When Rb₂Ra₂S₃ in C2/m is calculated with HSE, the volume of the unit cell (14 atoms) is 606.6 Å³ and the volume per atom is 43.33 Å³.
When Tl₂TaOF₅ in Cm is calculated with r2SCAN+rVV10, the cell volume (Z = 2) is 294.1 Å³.
When Cs₄RuO₄ in C2/m is calculated with r2SCAN+rVV10, the volume of the unit cell is 427.5 Å³, the number of formula units Z is 2 and the volume per atom is 23.75 Å³.
When LiTiP₂O₇ in P2₁ is calculated with r2SCAN+U, the volume of the conventional unit cell (22 atoms) is 268.4 Å³.
We ran SevenNet-0 (machine-learned potential) on MoAu₃ in I4/mmm and found that its unit-cell volume (Z = 2) is 138.8 Å³.
When ordered K₀.₅Na₀.₅NbO₃ in R3 is calculated with GGA-PBE, the unit cell volume (hexagonal axes, 30 atoms) is 434.6 Å³.
We ran r²SCAN on SrSn₅ in P6/mmm and found that its unit-cell volume (6 atoms) is 172.3 Å³.
When Sr₃W₅N₁₂ in Ia3̄d is calculated with r²SCAN, the unit cell volume (160 atoms) is 2226 Å³ and the volume per atom is 13.91 Å³.
When Mg₃SiO in Pm3̄m is calculated with vdW-DF-C09, the cell volume is 75.41 Å³ and the number of formula units Z is 1.
When HfNi₃ in Pm3̄m is calculated with SCAN, the unit cell volume is 49.21 Å³, the number of atoms in the cell is 4 and the volume per atom is 12.30 Å³.
We ran PET-MAD-S 1.6 (machine-learned potential) on Ba₂LaTaO₆ in P2₁/c and found that its volume of the conventional unit cell (Z = 2) is 323.2 Å³.
We ran GGA-PBE on TiZrC2 in P4/mmm and found that its cell volume is 46.90 Å³ and its number of formula units Z is 1.
When GaNb3S6 in P6322 is calculated with HSE, the unit-cell volume is 353.0 Å³ and the number of formula units Z is 2.
We ran r2SCAN+rVV10 on RbAgBrCl₂ in P4/mmm and found that its unit-cell volume is 136.1 Å³ and its number of formula units Z is 1.
When KCuF4 in C2/m is calculated with r²SCAN, the volume of the unit cell (48 atoms) is 690.2 Å³.
When SnSi₇ in Cm is calculated with GFN1-xTB (tight binding), the unit cell volume is 368.0 Å³ and the number of formula units Z is 2.
We ran GGA-PBEsol on IrRhCo2 in P3m1 and found that its volume of the conventional unit cell is 49.27 Å³ and its number of atoms in the cell is 4.
When Cs3Rb3Sc2Cl12 in Ia-3d is calculated with r2SCAN+rVV10, the cell volume V is 5904 Å³ and the number of formula units Z is 8.
We ran r²SCAN on Ba₃HfTi₂O₉ in Cm and found that its unit cell volume (Z = 2) is 401.7 Å³ and its volume per atom is 13.39 Å³.
We ran r²SCAN on LiBiBO₃ in P1̄ and found that its unit-cell volume (Z = 2) is 163.3 Å³.
When AgAl in P4₂/mmc is calculated with optPBE-vdW, the unit cell volume (8 atoms) is 137.5 Å³.
When Ti₂NbTe₄ in C2/m is calculated with r²SCAN, the unit-cell volume is 351.7 Å³ and the number of atoms in the cell is 14.
When Au₂MoO₄ in Fd3̄m is calculated with GGA-PBEsol, the cell volume is 805.7 Å³ and the number of atoms in the cell is 56.
When fcc La in Fm3̄m is calculated with PET-OMat-S (machine-learned potential), the volume of the unit cell is 146.6 Å³ and the number of atoms in the cell is 4.